Calculated properties

1. AgTe3 (space group Im-3m): r2SCAN+rVV10 ρ_calc 7.27 g/cm^3, E_hull (compound itself excluded from the hull) 11 meV per atom, cohesive energy Ec 2.69 eV/atom, density of states at the Fermi level 0.61 per eV per atom
2. monoclinic BiMnSe2Br (space group C2/m): r2SCAN+rVV10 V/N 26 Å3/atom
3. LiBe3AlS5 (space group P21): r2SCAN meta-GGA V/N 16 Å3/atom
4. YMgGe (space group P63/mmc): PET-OMat-S (machine-learned potential) G_Hill 42.29 GPa, isotropic Young's modulus in the Voigt–Reuss–Hill (VRH) scheme 103.5 GPa, Poisson's ratio (Hill) 0.223, longitudinal sound velocity vl (polycrystalline) 5.016 km s⁻¹, polycrystalline shear wave velocity 2.995 km s⁻¹, Debye characteristic temperature from elastic data 353.2 K
5. monoclinic CsSnBr2F (space group Cm): HSE06 hybrid DFT enthalpy of formation -1.7 eV/atom
6. (NO2)BF4 (space group P1): optB86b-vdW ρ_calc 2.29 g/cm^3, E_hull (compound itself excluded from the hull) 10 meV per atom
7. crystal of CuGaO2 with magnesium doping of 10^20.63 per cm³, thermally annealed at 775 °C following 1100 °C growth at anion share 1 and copper share 1 under hydrogen at 10^−2 bar: r2SCAN (remark: hydrogen from H2 or its compound with the anion, whichever gives it the lower chemical potential) log10 of the compensating charge concentration in cm⁻³ 16.19
8. CaMnAs2 (space group Imm2): HSE06 hybrid DFT theoretical direct band gap 0.65 eV
9. triclinic Sr2BC2N2(CN) (space group P-1): r2SCAN meta-GGA ρ_calc 2.95 g/cm^3, cohesive energy Ec 5.63 eV/atom
10. tetragonal YTh2SiN5 (space group P4/ncc): DD-r2SCANH with spin-orbit coupling theoretical E_gap 3.2 eV
11. Li2Co2GeO5 (space group P-1): r2SCAN+U magnetic moment 0.3 μ_B/atom
12. hexagonal Y2CuGeBi (space group P63/mmc): r2SCAN meta-GGA ρ_calc 7.29 g/cm^3, E_hull (compound itself excluded from the hull) 25 meV per atom, cohesive energy Ec 4.55 eV/atom, density of states at the Fermi level 0.21 per eV per atom